Computed values

crystal; symmetry; method; remark; result
rhombohedral Sc2AlCrO6; R3, #146; r2SCAN+U; -; ⟨μ_spin(Cr)⟩ including induced moments 3 μB
tetragonal ScCo2RhC; P4/mmm, #123; DFT-r2SCAN; With all its spins parallel, the crystal lies 39 meV per spin above this order in r2SCAN, which is far more than in the model. So its spins don't follow the model, and none of these values can be relied on; ⟨μ_spin(Co)⟩ including induced moments 1.08 μB